Computed values

B1 titanium carbide by WC -> electronic DOS in a window of about ±0.2 eV centered on the Fermi energy 0.149 states/eV per atom, ħω_p (directional average) 3.587 eV, (ρλ)_avg over directions 23.61 10⁻¹⁶ Ω m²
calcite calcium carbonate (R3̄c, rhombohedral), under 10 GPa pressure by r2SCAN+rVV10 -> computed Eg^dir 5.881 eV
Mn₂O(SO₄) (I4₁/amd, tetragonal) by r2SCAN+U+rVV10 -> largest atom-resolved magnetic moment 4.13 μ_B, saturation magnetic polarisation Js 0.00 T, energetic preference for ferromagnetism over the lowest-lying alternative ordering -67 meV per magnetic atom
A-site-ordered perovskite Cu₃Mn₄ThO₁₂ by HSE06 -> Eg^HSE06 0.00 eV
B₂NP (Amm2, orthorhombic) by LDA -> lowest optical phonon frequency at Γ (imaginary shown as negative) 370.0 1/cm
Y2C (R-3m) by PBE -> electronic DOS in a window of about ±0.2 eV centered on the Fermi energy 0.922 states/eV per atom, average Fermi velocity 2.184 10⁵ m/s, ħω_p (directional average) 2.462 eV, basal-plane Drude plasma energy ħω_p 2.790 eV, Drude plasma frequency for light polarized along c 1.616 eV, (ρλ)_avg over directions 18.60 10⁻¹⁶ Ω m²
MoP (P-6m2), (11-20) surface, 11.3 Å film by PBEsol (remark: doubtful: it includes the strain energy of another functional's geometry) -> surface energy γ 2.68 J/m²
GaP with 38% GaAs, doped with 10^19.3 cm⁻³ Be, grown at 1000 °C with anion share 0.5 and 10^−1 bar of hydrogen, annealed at 550 °C by r2SCAN -> log10 of the p-type carrier density in 1/cm³ 19.30, acceptor ionization energy 0.0320 eV, solute supersaturation Δμ -0.655 eV